{"formula": "triclinic C₁₂H₃₀N₂O₁₄", "sg": "P-1", "xc": "r2SCAN+rVV10", "cell volume V (Z = 1) [Å³]": 469.2}